First-principles data

With r2SCAN and r2SCAN+rVV10, we obtain for LaGaSe2 (space group Pm) a max. EO coefficient rij of 6.85 pm/V, a maximum n³r of 273 pm/V and a highest n³r normalized by the relative permittivity in the field direction of 13.1 pm/V.

With DFT-r2SCAN, we obtain for HfZr3O8 (space group I-42m) a max. EO coefficient rij of 0.50 pm/V, a maximum n³r of 5.43 pm/V and a highest n³r normalized by the relative permittivity in the field direction of 0.20 pm/V.

With r2SCAN and r2SCAN+rVV10, we obtain for BaAu2SiSe4 (space group I222) a max. EO coefficient rij of 6.55 pm/V, a maximum n³r of 106 pm/V and a highest n³r normalized by the relative permittivity in the field direction of 7.62 pm/V.

With DFT-r2SCAN, we obtain for Bi6ZnO8(SO4)2 (space group C2) a max. EO coefficient rij of 2.44 pm/V, a maximum n³r of 23.6 pm/V and a highest n³r normalized by the relative permittivity in the field direction of 0.96 pm/V.

With r2SCAN and r2SCAN+rVV10, we obtain for AsSeS (space group P21) a max. EO coefficient rij of 3.35 pm/V, a maximum n³r of 54.1 pm/V and a highest n³r normalized by the relative permittivity in the field direction of 6.42 pm/V.

With DFT-r2SCAN, we obtain for YAl2N3 (space group Cmc21) a max. EO coefficient rij of 1.12 pm/V, a maximum n³r of 12.6 pm/V and a highest n³r normalized by the relative permittivity in the field direction of 0.77 pm/V.

Calculations on BaSi4O9 (space group P321) with DFT-r2SCAN yield a max. EO coefficient rij of 0.90 pm/V, a maximum n³r of 4.46 pm/V and a highest n³r normalized by the relative permittivity in the field direction of 0.54 pm/V.

With DFT-r2SCAN, we obtain for HoCuS2 (space group Pnma) a max. EO coefficient rij of 0.00 pm/V, a maximum n³r of 0.00 pm/V and a highest n³r normalized by the relative permittivity in the field direction of 0.00 pm/V.

With r2SCAN and r2SCAN+rVV10, we obtain for ordered Mg0.5Zn0.5Se (space group R3m) a max. EO coefficient rij of 1.88 pm/V, a maximum n³r of 23.1 pm/V and a highest n³r normalized by the relative permittivity in the field direction of 2.84 pm/V.

With DFT-r2SCAN, we obtain for magnesium metavanadate (space group Amm2) a max. EO coefficient rij of 3.07 pm/V, a maximum n³r of 21.6 pm/V and a highest n³r normalized by the relative permittivity in the field direction of 1.22 pm/V.

Calculations on BaTa2N4 (space group Cc) with DFT-r2SCAN yield a max. EO coefficient rij of 4.38 pm/V, a maximum n³r of 47.0 pm/V and a highest n³r normalized by the relative permittivity in the field direction of 4.14 pm/V.

With DFT-r2SCAN, we obtain for Pb3Zr2TiO9 (space group P3m1) a max. EO coefficient rij of 17.6 pm/V, a maximum n³r of 248 pm/V and a highest n³r normalized by the relative permittivity in the field direction of 6.70 pm/V.